crystal; space group; theory; energy separation to the next valence band of the same spin [eV]
cubic LaMn3Rh4O12; Im-3; r2SCAN+U; 0.00
monoclinic KCuPdF6; P2; r2SCAN meta-GGA; 0.27